First-principles data

At the r²SCAN level, La3Ni2RhSn3 (space group P-62m) shows a volume-normalised absorption cross-section of a small spherical particle in water over 400–700 nm of 12 μm²/μm³ and a volume-normalised absorption cross-section of a small spherical particle in water over 700–1350 nm of 3.9 μm²/μm³.

At the r2SCAN+rVV10 with HSE06 band edges level, a zinc-blende aluminum antimonide (110)/orthorhombic barium cerate (010) heterostructure, coincidence cell 4 shows a valence band offset ΔEv (positive if lower in BaCeO₃) of 2.52 eV and a conduction band offset ΔEc (positive if lower in BaCeO₃) of 0.173 eV.